Q: What does DFT-r2SCAN give for Dion–Jacobson layered perovskite BiCsNb2O7?
A: The vibrational entropy (50 K) is 35 J/(mol K), the vibrational entropy (100 K) is 92 J/(mol K), the vibrational entropy (200 K) is 196 J/(mol K), the vibrational entropy (298 K) is 276 J/(mol K), the vibrational entropy (600 K) is 444 J/(mol K) and the vibrational entropy (1000 K) is 579 J/(mol K).

Task: estimate the DFT-r2SCAN result for La3SbO7 in Cmcm.
Answer: isochoric heat capacity (50 K) 44 J/(mol K), isochoric heat capacity (100 K) 106 J/(mol K), isochoric heat capacity (200 K) 186 J/(mol K), isochoric heat capacity (298 K) 224 J/(mol K), isochoric heat capacity (600 K) 260 J/(mol K) and isochoric heat capacity (1000 K) 268 J/(mol K)

Task: estimate the PBEsol+DMFT result for rutile VO2 in P42/mnm.
Answer: electronic heat capacity coefficient γ 21.363 mJ/(mol K²)

Task: estimate the r2SCAN+U result for Mn2O7Y2 in #227.
Answer: vibrational entropy (50 K) 8 J/(mol K), vibrational entropy (100 K) 36 J/(mol K), vibrational entropy (200 K) 112 J/(mol K), vibrational entropy (298 K) 185 J/(mol K), vibrational entropy (600 K) 346 J/(mol K) and vibrational entropy (1000 K) 480 J/(mol K)

Q: What does r2SCAN+rVV10 give for AgCuGeHgSe4 in #82?
A: The energy above hull is 12 meV/atom, the cohesive energy is 3.12 eV/atom, the states at Fermi level is 0.005 per eV per atom, the unenhanced Sommerfeld coefficient is 0.088 mJ/(mol K²), the density is 6.47 g/cm³ and the formation energy with spin-orbit coupling is -0.254 eV/atom.

Task: estimate the DFT-r2SCAN result for InMg6Pt2 in #71.
Answer: energy above hull 61 meV/atom, cohesive energy 3.18 eV/atom, states at Fermi level 0.40 per eV per atom, unenhanced Sommerfeld coefficient 8.37 mJ/(mol K²), density 5.89 g/cm³ and formation energy with spin-orbit coupling -0.494 eV/atom

Task: estimate the DFT-r2SCAN result for GaSn2Y in #123.
Answer: energy above hull 80 meV/atom, cohesive energy 3.82 eV/atom, states at Fermi level 0.35 per eV per atom, unenhanced Sommerfeld coefficient 3.28 mJ/(mol K²), density 6.92 g/cm³ and formation energy with spin-orbit coupling -0.450 eV/atom

Task: estimate the DFT-r2SCAN result for K2O12P4Sr in #82.
Answer: isochoric heat capacity (50 K) 70 J/(mol K), isochoric heat capacity (100 K) 154 J/(mol K), isochoric heat capacity (200 K) 253 J/(mol K), isochoric heat capacity (298 K) 315 J/(mol K), isochoric heat capacity (600 K) 408 J/(mol K) and isochoric heat capacity (1000 K) 446 J/(mol K)

Q: What does PBEsol+DMFT give for CoGaNiTa in #131?
A: The electronic heat capacity coefficient γ is 11.664 mJ/(mol K²).

Task: estimate the DFT-r2SCAN result for P6Pu5Y in #12.
Answer: energy above hull 0.0 meV/atom, cohesive energy 4.96 eV/atom, states at Fermi level 0.88 per eV per atom, unenhanced Sommerfeld coefficient 24.8 mJ/(mol K²), density 8.84 g/cm³ and formation energy with spin-orbit coupling -1.591 eV/atom

Task: estimate the r2SCAN+rVV10 result for glassy In0.5Ga0.3Ge0.2O1.6 (remark: a learned potential made the glass).
Answer: vibrational entropy at 300 K 2.48 k_B per atom and zero-point energy 67.6 meV/atom

Q: What does r2SCAN, quasi-harmonic to first order, at constant pressure, with the electrons' part, if any give for Al2InSc2 in #127?
A: The heat capacity at constant pressure at 300 K by r2SCAN is 118.0 J/(mol K).

Q: What does DFT-r2SCAN give for AlSrZn3 in #107?
A: The energy above hull is 44 meV/atom, the cohesive energy is 2.21 eV/atom, the states at Fermi level is 0.43 per eV per atom, the unenhanced Sommerfeld coefficient is 5.10 mJ/(mol K²) and the density is 5.02 g/cm³.

Task: estimate the PBEsol+DMFT result for As2BaCoRh in #22.
Answer: electronic heat capacity coefficient γ 16.440 mJ/(mol K²)

Q: What does DFT-r2SCAN give for Cu10Sn3?
A: The volume change on forming from the elements is -8.57 %, the heat of formation is 2.46 kJ/mol and the energy above competing phases is 32 kJ/mol.

Q: What does DFT-r2SCAN give for Ba2GaPPd6 in #166?
A: The energy above hull is 3 meV/atom, the cohesive energy is 4.26 eV/atom, the states at Fermi level is 0.13 per eV per atom, the unenhanced Sommerfeld coefficient is 3.1 mJ/(mol K²) and the density is 7.97 g/cm³.

Q: What does DFT-r2SCAN give for Al6Ga12V in #148?
A: The energy above hull is 108 meV/atom, the cohesive energy is 3.14 eV/atom, the states at Fermi level is 0.36 per eV per atom, the unenhanced Sommerfeld coefficient is 16.3 mJ/(mol K²) and the density is 5.19 g/cm³.

Task: estimate the DFT-r2SCAN result for KNaPa2S5 in #140.
Answer: energy above hull 58 meV/atom, cohesive energy 5.05 eV/atom, states at Fermi level 0.19 per eV per atom, unenhanced Sommerfeld coefficient 4.05 mJ/(mol K²), density 5.16 g/cm³ and formation energy with spin-orbit coupling -1.781 eV/atom

Task: estimate the DFT-r2SCAN result for BeF3Rb in #19.
Answer: vibrational entropy (50 K) 23.0 J/(mol K), vibrational entropy (100 K) 54.0 J/(mol K), vibrational entropy (200 K) 102.0 J/(mol K), vibrational entropy (298 K) 138.0 J/(mol K), vibrational entropy (600 K) 212.5 J/(mol K) and vibrational entropy (1000 K) 273.0 J/(mol K)

Q: What does DFT-r2SCAN give for Co2MgTi in #123?
A: The energy above hull is 35 meV/atom, the cohesive energy is 4.13 eV/atom, the states at Fermi level is 0.26 per eV per atom, the unenhanced Sommerfeld coefficient is 2.48 mJ/(mol K²) and the density is 5.82 g/cm³.

Q: What does r2SCAN, harmonic, at constant volume give for Y2WN4 in Pnma?
A: The harmonic heat capacity at 298 K by r2SCAN is 130.9 J/(mol K).

Q: What does PBEsol+DMFT give for CoCu2W in #166?
A: The electronic heat capacity coefficient γ is 48.36 mJ/(mol K²).

Task: estimate the DFT-r2SCAN result for CuLaMgS3 in #11.
Answer: isochoric heat capacity (50 K) 36.0 J/(mol K), isochoric heat capacity (100 K) 85.8 J/(mol K), isochoric heat capacity (200 K) 126.6 J/(mol K), isochoric heat capacity (298 K) 138.6 J/(mol K), isochoric heat capacity (600 K) 147.0 J/(mol K) and isochoric heat capacity (1000 K) 148.8 J/(mol K)

Q: What does PBEsol+DMFT give for HfSbV in #139 (+1% biaxial strain in the (110) plane, other dimensions held) (remark: doubtful: differences from other cells or methods may come from unequal k-meshes, smearings or other settings)?
A: The electronic heat capacity coefficient γ is 4.230 mJ/(mol K²).